{"compound": "LaPd₂Al", "space_group": "#166", "method": "PET-OMAD-S (machine-learned potential)", "shear modulus (VRH average) [GPa]": 20.63, "modulus of elasticity (Hill average) [GPa]": 56.98, "elastic constant C11 [GPa]": 124.0, "elastic constant C12 [GPa]": 64.72, "elastic constant C13 [GPa]": 62.77, "elastic constant C33 [GPa]": 97.18}